First-principles data

With r2SCAN, from the Fermi surface, we obtain for Sc3Ir2Si3 in Cmcm a mean plasma frequency of 2.28 eV.

Calculations on Ti3In4 in P4/mbm with PBEsol, from the Fermi surface yield a mean plasma frequency of 1.96 eV.

Calculations on Nb4CuSn2B in I4/mcm with r2SCAN, from the Fermi surface yield a mean plasma frequency of 2.56 eV.

With r2SCAN, from the Fermi surface, we obtain for NaTcO3 in Pm-3m a mean plasma frequency of 4.34 eV.

Calculations on Na3NiGe3 in Cmcm with a sum over the Fermi surface (r2SCAN on LDA's structure, without spin-orbit coupling) yield a mean plasma frequency of 2.79 eV, a minimum plasma energy ħω_p over all directions of 0.79 eV, a largest principal plasma frequency of 4.65 eV, an rms group velocity of electrons at the Fermi energy of 5.41 10⁵ m/s, a resistivity–MFP product of 35.6 10⁻¹⁶ Ω m² and a resistivity times electron mean free path along the axis where the product is smallest of 12.9 10⁻¹⁶ Ω m².

Calculations on LiMnSe2 in P3m1 with r2SCAN, from the Fermi surface yield a mean plasma frequency of 2.47 eV.